- PuRh3C (Pm-3m, #221): r²SCAN saturation magnetization 0.78 T
- NiPtF2 (R-3m): r²SCAN+rVV10 saturation magnetization 0.51 T, spin polarization at E_F -61 %
- Cs3La2CeSe6 (C2/m, #12): r²SCAN+rVV10 saturation magnetization 0.027 T
- NaMg2VF8 (Cmmm): r²SCAN+U saturation magnetization 0.17 T
- Ba6Bi2PS (P2_1/c, #14): r²SCAN+rVV10 saturation magnetization 0.027 T, spin polarization at E_F 93 %
- ordered CsCd1.5Zn0.5F6 (R-3m, #166): r²SCAN saturation magnetization 0.071 T, spin polarization at E_F -94 %
- Ca2CoF6 (P2_1/c, #14): r²SCAN+U saturation magnetization 0.28 T
- EuPuF6 (Fm-3m): r²SCAN saturation magnetization 0.68 T, spin polarization at E_F 100 %
- Nb5S8 (P312, #149): r²SCAN+rVV10 saturation magnetization 0.018 T, spin polarization at E_F 27 %
- Zr2FeCo (Fm-3m, #225): r²SCAN saturation magnetization 0.23 T, spin polarization at E_F 37 %
- ScTiCu (P4/nmm, #129): r²SCAN saturation magnetization 0.063 T, spin polarization at E_F 7 %
- Y4Rh (Pm, #6): r²SCAN saturation magnetization 0.073 T, spin polarization at E_F 3 %
- CeAmZr2O7 (Imma): r²SCAN+U saturation magnetization 0.53 T
- Ti5FeRh4 (P4/mmm, #123): r²SCAN saturation magnetization 0.011 T, spin polarization at E_F 27 %
- NaAg2SbBr8 (P2/m, #10): r²SCAN+rVV10 saturation magnetization 0.021 T, spin polarization at E_F -30 %
- CsUCl4 (C2/c, #15): r²SCAN+U saturation magnetization 0.17 T
- Ba3Sr5Cu6Co2O24 (Cm): r²SCAN saturation magnetization 0.023 T, spin polarization at E_F -25 %
- Sc5In2 (R-3m, #166): r²SCAN saturation magnetization 0.042 T, spin polarization at E_F -11 %
- Ba2Ga (I4/mmm, #139): r²SCAN+rVV10 saturation magnetization 0.008 T, spin polarization at E_F 5 %
- TlGaUCl6 (P-31c, #163): r²SCAN+U saturation magnetization 0.075 T
- RhPd4Au (C2/m, #12): r²SCAN saturation magnetization 0.34 T, spin polarization at E_F -63 %
- MnNi5Si (P4/mmm, #123): r²SCAN saturation magnetization 0.67 T, spin polarization at E_F -38 %
- KGdP4O12 (C2/c): r²SCAN saturation magnetization 0.34 T
- Ca2AlO4 (I4/mmm, #139): r²SCAN saturation magnetization 0.15 T, spin polarization at E_F -96 %
- Fe4Pd15Zn (P4/mmm, #123): r²SCAN saturation magnetization 0.73 T, spin polarization at E_F -40 %
- Ni3Cu (Pmm2): r²SCAN saturation magnetization 0.51 T, spin polarization at E_F -65 %
- cubic strontium ferromolybdate: r²SCAN saturation magnetization 0.38 T, spin polarization at E_F -100 %; vs measured: Sr2FeMoO6 (tetragonal double perovskite, I4/m): saturation magnetisation 0.251 T (298 K)
- Bi2MnCrO6 (P1, #1): r²SCAN+U saturation magnetization 0.66 T
- TlLa2NiO6 (P21/c): r²SCAN+U saturation magnetization 0.087 T
- MnP4O12 (P21): r²SCAN+U saturation magnetization 0.15 T
- ordered Ba0.5Ca0.5Zn (Amm2, #38): r²SCAN saturation magnetization 0.035 T, spin polarization at E_F 13 %
- SrScGe (P4/nmm, #129): r²SCAN saturation magnetization 0.14 T, spin polarization at E_F 98 %